| compound | symmetry | theory | mean refractive index change per unit pressure [10⁻³ per GPa] | maximum stress-optic coefficient [per TPa] | maximum acousto-optical figure of merit n⁶p²/(ρv³) for longitudinal sound waves [10⁻¹⁵ s³/kg] | maximum n⁷p²/(ρv) for Brillouin scattering [10⁻⁹ m² s/kg] |
|---|---|---|---|---|---|---|
| NaK₂TeSe₂Cl | Amm2 | r2SCAN+rVV10 | 67.91 | 89.9 | 275.80 | 5264.2 |